Calculated properties

ordered In0.75Ga0.25As (P3m1, trigonal) | LDA | cell volume V (8 atoms) 210.2 Å³ | volume per atom 26.28 Å³
CoAg (P63/mmc, hexagonal) | PET-OMat-S (machine-learned potential) | conventional cell volume (Z = 2) 58.07 Å³
YCl (R-3m, rhombohedral) | r2SCAN+rVV10 | cell volume V (hexagonal axes, 12 atoms) 335.4 Å³ | volume per atom 27.95 Å³
wurtzite CdTe (P63mc) | MACE-MPA-0 (machine-learned potential) | unit cell volume 147.4 Å³ | number of atoms in the cell 4
Ca4Bi2Te3Br2 (P-3m1, trigonal) | r2SCAN+rVV10 | volume of the unit cell 373.0 Å³ | number of formula units Z 1
HgNpO4 (Cmmm, orthorhombic) | r2SCAN+U | cell volume V (12 atoms) 187.0 Å³ | volume per atom 15.58 Å³
Ti2PN (P63/mmc, hexagonal) | r²SCAN | unit cell volume 97.04 Å³ | number of atoms in the cell 8
ordered ZnS0.8Te0.2 (R3m, rhombohedral) | MACE-MPA-0+D3(BJ) (machine-learned potential) | volume of the unit cell (hexagonal axes) 629.5 Å³ | number of atoms in the cell 30
Li2PbO2 (I4/mmm, tetragonal) | r²SCAN | unit cell volume (10 atoms) 111.5 Å³
PdInGa (Pnma) | r²SCAN | unit cell volume 214.0 Å³ | number of atoms in the cell 12
ordered SnHgSe0.5Te1.5 (R-3m, rhombohedral) | PET-OMAD-S (machine-learned potential) | volume of the conventional unit cell (hexagonal axes, 24 atoms) 662.3 Å³
Ni7FeO8 (Fm-3m, cubic) | r2SCAN+U | unit cell volume (Z = 4) 593.9 Å³